With r2SCAN+rVV10, we obtain for Fm-3m Ca(100) on Cmc21 Ca3Ti2O7(100) (remark: this method failed a lab check: work of separation) a work per unit area to separate the interface into two free surfaces of 1.53 J m-2. With r²SCAN, we obtain for PbMgB₂O₆ in R3̄ an average volume per atom of 10.1 Å³/atom. Calculations on SnTa₂S₆ in P1 (ordered P1 structure) with rev-vdW-DF2 (remark: doubtful: it includes the strain energy of another functional's geometry) yield an energy per atom referenced to the C2/m atomic arrangement of 31.74 meV per atom. With r2SCAN+rVV10, we obtain for C₆H₆S₆ in P2₁/c a density of states effective mass for electrons of 3.4 m_e, an effective density of states in the conduction band at 300 K of 1.5e+20 cm^-3, an energy difference between the first and second conduction bands of 0.00 eV, an effective hole mass of 5.1 m_e, an effective hole mass for density of states calculations of 7.5 m_e and a Nv at 300 K of 5.1e+20 cm^-3. With HSE06, we obtain for PtPd₃Mn₄ in P4/mmm (remark: not the ground state) an E_form of -0.71 eV/atom. Calculations on Zr2NbB6 in R-3m (on the lattice of NbW2B6) with PBEsol+DMFT yield a maximum long-time d-shell magnetic moment in the paramagnetic phase of 0.087 μB, a max. instantaneous d moment of 1.669 μB and a mass enhancement m*/m of 1.021. With r2SCAN+rVV10, we obtain for KPb2YBr8 in P2/m a theoretical smallest direct gap of 3.41 eV and a theoretical electronic band gap Eg with SOC included of 2.78 eV. With r2SCAN+rVV10, we obtain for CrSbSe₄ in C2/m (temp. 300 K) (remark: metallic, and in good metals electrons carry most of the heat; the lattice part leaves out scattering by electrons, so may be too high) a phononic part of the thermal conductivity of 12 W/m-K, a phonon thermal conductivity of the isotopically pure crystal of 12 W/m-K, a lattice thermal conductivity including grain-boundary scattering (100 nm grains) of 6.2 W/m-K, a lattice contribution to the thermal diffusivity of 7.0 mm²/s, a ρc_v of 1.64 MJ/(m³ K) and a heat-capacity-weighted mean anharmonic linewidth relative to frequency (%) of 0.77. Calculations on R-3m Ba3P2O8(0001) on Pmc21 AlInN2(010) [wurtzite (10-10)] with r2SCAN+rVV10 with HSE06 band edges yield an Ev(Ba₃P₂O₈) - Ev(AlInN₂) of -1.39 eV and an Ec(Ba₃P₂O₈) - Ec(AlInN₂) of 3.15 eV. With PBEsol, we obtain for gamma-CsPbI3 in Pnma (-0.8% uniaxial strain along [100]) a lowest ω_opt(Γ) (< 0 if imaginary) of 16.82 cm-1. With r²SCAN, we obtain for ZrLaBaN₃ in P2₁/m a mean onsite force constant of the barium atoms of 91 N/m, a mean onsite force constant of the lanthanum atoms of 159 N/m, a mean onsite force constant of the zirconium atoms of 313 N/m and a mean onsite force constant of the nitrogen atoms of 133 N/m. With r2SCAN+SOC, we obtain for PdNi₂Mn in P4/mmm an orbital moment of Ni for c-axis magnetisation of 0.043 μB and a nickel orbital moment m_orb for S ∥ a of 0.041 μB. Calculations on VInRbBr₆ in P3̄1c with r2SCAN+U+rVV10 yield an absolute value of eQV_zz/h at the indium nucleus of 8.65 MHz, a position of the highest-frequency peak in the indium NQR spectrum of 1.44 MHz, a zz component of the V electric-field-gradient tensor in its principal axis system of 0.21 ×10²¹ V/m², a ηQ(V) of 0.10, an absolute value of eQV_zz/h at the vanadium nucleus of 0.260 MHz and a position of the highest-frequency peak in the vanadium NQR spectrum of 0.056 MHz. With r2SCAN+rVV10, we obtain for ULa₃Rb₄Te₈ in R3̄m an E_form of -1.62 eV/atom. Calculations on SnTiSc₂C in P4/mmm with r²SCAN yield an average volume per atom of 17.4 Å³/atom. Calculations on Ni₄Pd₃Pt in I4/mmm with optB88-vdW yield a D(E) averaged from about 0.2 eV below to about 0.2 eV above EF of 1.591 states/eV per atom, a spin polarization near the Fermi level of -63.52 % and a largest local spin magnetic moment μ_spin of 0.703 μB. Calculations on hole carriers in antiperovskite SnCa₃O with r2SCAN+SOC (remark: The undoped crystal's own electrons and holes change the coefficient by 10 μV/K or more up to 10¹⁸ per cm³ at 300 K, up to 10¹⁹ at 600 K and up to 10¹⁹ at 900 K, and the second set's often at heavier doping and lower temperature too. Those values hang on the gap, and on giving electrons and holes the same relaxation time. r2SCAN usually makes a gap too narrow. HSE06 gives these bands a gap of 0.23 eV) yield a Seebeck coefficient α for a doping density of 1e+19/cm³ at 300 K of 93 μV/K and a Seebeck coefficient α for a doping density of 1e+20/cm³ at 300 K of 45 μV/K. With r²SCAN, we obtain for Sr3NiAu in C2/m a magnetization M of 0.05 μB per atom. With r2SCAN+DMFT at 600 K with a fixed double counting, paramagnetic, with an assumed rate for phonons, we obtain for Fe₂Mn₁₃ in P1̄ an electrical resistivity at 600 K from dynamical mean-field theory of 114 μΩ·cm and a Seebeck coefficient S of the paramagnetic phase at T = 600 K from DMFT of -4 μV/K. Calculations on BeAcBrF₄ in C2/m with r2SCAN+SOC yield a valence-band spin splitting Δv of 0.00 meV, a valence-band spin-splitting constant of 0.00 eV Å, a conduction-band spin splitting of 0.00 meV and a SOC-induced spin-splitting parameter α (conduction band) of 0.00 eV Å. With r2SCAN+rVV10, we obtain for C16H32N2O9 in C2 a C 2p electron count per atom (filled states) of 2.7, a centroid of the occupied C 2p PDOS (E_VBM = 0) of -5.34 eV, a H 1s electron count per atom (filled states) of 0.6, a centroid of the occupied H 1s PDOS (E_VBM = 0) of -5.67 eV, an O 2p electron count per atom (filled states) of 4.8 and a centroid of the occupied O 2p PDOS (E_VBM = 0) of -4.13 eV. With r²SCAN, we obtain for NpCa₂Na₃S₆ in C2/m a formation energy relative to the convex hull of 17 meV per atom, a cohesion energy of 4.30 eV/atom and a density ρ of 3.50 g/cm3. With r2SCAN+U, we obtain for PtNiO₂ in R3̄m a maximum atomic magnetic moment μ_max of 1.39 μB, a μ_0M_s of 0.27 T, an abs((N_↑ − N_↓)/(N_↑ + N_↓)) at EF of 79 % and an E(lowest non-FM order) − E(FM) of 58 meV per magnetic atom. Calculations on Zn₁₁AuCa in C2/m with r²SCAN yield a theoretical electronic band gap Eg with SOC included of 0.00 eV. With r2SCAN+rVV10, we obtain for amorphous Al40Hf36Ta24 oxide (remark: a learned potential made the glass; this method failed its lab check; its conductivities tend to be low) a thermal conductivity (Allen-Feldman, 300 K) of 0.831 W/m-K and a thermal diffusivity κ/(ρc) at 300 K of 0.338 mm²/s. Calculations on C14 Be₂Fe in P6₃/mmc with r²SCAN yield a compression modulus of 154 GPa. Calculations on Ag₇Sb in Fm3̄m with r²SCAN yield an Ag–Ag nearest-neighbor distance of 2.96 angstrom and a shortest Ag–Sb bond length of 2.96 angstrom. Calculations on amorphous Al64Ge36 oxide with r2SCAN+rVV10 (remark: a learned potential made the glass) yield a density ρ of 3.816 g/cm3, a Young modulus of 130.962 GPa, a mean cation coordination number of 4.644, a mean nearest-neighbour bond distance of 1.812 angstrom and a formation energy per atom (E_form) of -2.614 eV/atom. With r2SCAN+rVV10, we obtain for C₆H₁₀CuLi₂O₁₁ in P1̄ a Nv at 300 K of 2e+21 cm^-3, an energy offset ΔE to the next same-spin valence band of 0.00 eV and an E_VBM − E_VBM(opposite spin) of 0.01 eV. Calculations on IrYCaO₆ in P3̄1c with r²SCAN yield a cohesive energy Ec including the spin-orbit interaction of 5.37 eV/atom. Calculations on Zr₇Sr₂O₁₆ in P1̄ with r²SCAN yield an E_form of -3.63 eV/atom. With HSE06+SOC, we obtain for negative charge carriers (e⁻) in Be₂GeSiP₄ in I4̄ a Seebeck coefficient α for a doping density of 1e+18/cm³ at 600 K of -469 μV/K, a Seebeck coefficient α for a doping density of 1e+19/cm³ at 600 K of -277 μV/K, a Seebeck coefficient α for a doping density of 1e+20/cm³ at 600 K of -132 μV/K and a Seebeck coefficient α for a doping density of 1e+21/cm³ at 600 K of -75 μV/K.